First-principles data

## HfNbTaTiC4 (P-1)
r²SCAN results
unit cell volume: 179.7 Å³
number of atoms in the cell: 16

## tetragonal Pd$_5$Pt$_3$ (No. 119)
r²SCAN results
volume of the unit cell (Z = 2): 240.5 Å³

## rhombohedral Sb$_2$Se$_2$Te (No. 160)
LDA results
unit cell volume (hexagonal axes, Z = 3): 419.5 Å³
volume per atom: 27.96 Å³

## trigonal KNiO$_2$ (No. 164)
r2SCAN+U results
unit cell volume (Z = 6): 385.9 Å³

## NiTe (R3m)
r²SCAN results
unit cell volume (hexagonal axes): 344.2 Å³
number of formula units Z: 9

## orthorhombic Cu$_3$Ni$_5$Ru (No. 44)
HSE06 results
remark: doubtful: the cell isn't fully relaxed
unit-cell volume: 218.0 Å³
number of formula units Z: 2

## cubic Laves phase Co$_2$Ta
r2SCANh results
cell volume V: 310.8 Å³
number of formula units Z: 8

## orthorhombic FO$_3$VZn (No. 31)
r2SCAN+rVV10 results
volume of the unit cell (Z = 2): 124.3 Å³
volume per atom: 10.36 Å³

## orthorhombic MgPb$_2$Te$_4$Zn (No. 47)
SevenNet-0 (machine-learned potential) results
cell volume: 244.0 Å³
number of formula units Z: 1
volume per atom: 30.50 Å³

## rhombohedral In$_3$NO$_3$ (No. 166)
PBEsol results
unit-cell volume (hexagonal axes): 575.0 Å³
number of atoms in the cell: 42

## orthorhombic BaCu$_2$S$_4$Ti (No. 23)
MACE-MPA-0 (machine-learned potential) results
unit cell volume: 376.2 Å³
number of formula units Z: 2

## orthorhombic Er$_2$Ge$_6$Ni (No. 38)
r²SCAN results
unit-cell volume: 336.4 Å³
number of formula units Z: 2

## Nb (Fd-3m)
r²SCAN results
unit-cell volume (24 atoms): 450.0 Å³
volume per atom: 18.75 Å³

## monoclinic Br$_6$ClPd$_2$ (No. 15)
r2SCAN+rVV10 results
unit cell volume (36 atoms): 994.0 Å³

## rhombohedral CSi (No. 166)
GFN1-xTB (tight binding) results
cell volume (hexagonal axes): 139.8 Å³
number of atoms in the cell: 12

## Al8P7Sb (Cm)
GFN1-xTB (tight binding) results
cell volume: 697.0 Å³
number of atoms in the cell: 32
volume per atom: 21.78 Å³